Simulation summary

r2SCAN+U predicts that AcVAsO6 (P312) has an electron effective mass of 11.00 m0.
r2SCAN+D4 gives Ag1 I1 O3 (No. 160) an electron effective mass of 0.56 m0.
r²SCAN predicts that beta-AgGaO₂ has an electron effective mass of 0.26 m0.
vdW-DF-C09 gives Al2 Se1 Te3 Zn1 (No. 1) an electron effective mass of 0.21 m0.
r2SCAN+rVV10 predicts that Br4 I2 Pa1 Rb2 (No. 139) has an electron effective mass of 48.00 m0.
r2SCAN+rVV10 gives C₈H₆O₂N₂S₄ (No. 2) an electron effective mass of 1.10 m0.
r2SCAN+rVV10 predicts that P2 Pb1 Rb4 Se8 (No. 72) has an electron effective mass of 1.00 m0.
r2SCAN+rVV10 predicts that Bi1 In1 K2 O1 (No. 11) has an electron effective mass of 0.17 m0.
r2SCAN+U gives Ba3 O9 V1 Zr2 (No. 12) an electron effective mass of 2.20 m0.
r²SCAN gives Cu3TaS3Te (R3m) (+1% uniaxial strain along [1-100]) (remark: doubtful) an electron effective mass of 1.14 m0.
r2SCAN+U predicts that Mo1 O8 Rb1 W2 (No. 164) has an electron effective mass of 2.10 m0.
r²SCAN gives NaLi2Mg2SbO6 (C2/m) an electron effective mass of 0.48 m0.
r2SCAN+rVV10 predicts that SrIn2SnCl6 (R3) has an electron effective mass of 1.70 m0.
r2SCAN+U predicts that Ca2MnO4 (I4/mmm) has an electron effective mass of 0.43 m0.
r2SCAN+rVV10 predicts that H29 I2 Na5 O24 (No. 2) has an electron effective mass of 1.50 m0.
r2SCAN+rVV10 gives Cs1 Cu1 Se3 Zr1 (No. 63) an electron effective mass of 0.70 m0.
r2SCAN+rVV10 predicts that TlCuPuSe3 (Cmcm) has an electron effective mass of 7.80 m0.
r2SCAN+U gives ScCr(BO3)2 (R-3) an electron effective mass of 1.50 m0.
r²SCAN predicts that KNpV2O8 (C2/m) has an electron effective mass of 1.90 m0.
r2SCAN+D3(BJ) predicts that Ag2 Bi1 Ga1 S4 (No. 82) (remark: doubtful) has an electron effective mass of 0.72 m0.
r²SCAN predicts that Cs1 Ga1 H1 O10 P3 (No. 29) has an electron effective mass of 0.51 m0.
r2SCAN+U gives Mg1 O8 Sc2 V2 (No. 5) an electron effective mass of 6.90 m0.
TASK predicts that Al3 As1 Se4 Zn1 (No. 1) (remark: doubtful) has an electron effective mass of 0.39 m0.
PBEsol gives Ag1 As1 O4 Sr1 (No. 63) an electron effective mass of 0.36 m0.
PBEsol gives Ag2 Cl6 Ge1 Sr1 (No. 146) an electron effective mass of 1.01 m0.
TASK predicts that Cl4 In2 Na1 Tl1 (No. 10) has an electron effective mass of 0.60 m0.
r2SCAN+rVV10 predicts that Cl4 Cs2 F2 Nb1 (No. 139) has an electron effective mass of 19.00 m0.
r²SCAN predicts that stannite Cu2ZnGeS4 (I-42m) has an electron effective mass of 0.20 m0.
PBEsol gives Hg1 Se1 Te4 Zn4 (No. 1) (+1.6% (001) biaxial strain) an electron effective mass of 0.05 m0.
WC predicts that Hg1 Li2 Si1 Te4 (No. 121) has an electron effective mass of 0.12 m0.
rVV10 predicts that C6H4ClNO (P21) (remark: doubtful) has an electron effective mass of 2.58 m0.
HISS gives Mg2 Pb2 S5 Sn1 (No. 160) an electron effective mass of 0.33 m0.